First-principles data

Formula	Symmetry	Method	Result
FeSi-type RuSi	P2₁3	DFT-PBE	unit cell volume (Z = 4) 106.2 Å³
monoclinic K₂O₅Si₂	Cc	DFT (r2SCAN)	unit cell volume (108 atoms) 1651 Å³
PdNi2	Immm	MACE-MPA-0 (machine-learned potential)	unit cell volume (Z = 2) 75.22 Å³
orthorhombic Ba₂CuO₃	Immm	r²SCAN+U	unit cell volume (Z = 2) 204.6 Å³; volume per atom 17.05 Å³
tetragonal Cu	I4/mmm	SevenNet-l3i5 (machine-learned potential)	unit cell volume (2 atoms) 23.71 Å³
hexagonal InMg₃	P6₃/mmc	hybrid DFT (HSE06)	unit cell volume 180.2 Å³; number of formula units Z 2; volume per atom 22.53 Å³
trigonal Al₃As₂P	P3m1	DFT (r2SCAN)	unit cell volume 132.2 Å³; number of atoms in the cell 6; volume per atom 22.04 Å³
tetragonal Al₂BaO₆Sn	P4/mmm	DFT-PBEsol	unit cell volume 108.2 Å³; number of atoms in the cell 10
tetragonal MgSnU	I4/mmm	DFT-PBE	unit cell volume (12 atoms) 306.7 Å³
Sn5SSe3Te	R3m	PET-OMAD-S (machine-learned potential)	unit cell volume (hexagonal axes) 798.1 Å³; number of atoms in the cell 30
orthorhombic MnPt₅	Cmmm	r²SCAN+rVV10	unit cell volume 179.0 Å³; number of atoms in the cell 12
tetragonal AgCuSe₄SiZn	I4̄	r²SCAN+rVV10	unit cell volume (16 atoms) 357.3 Å³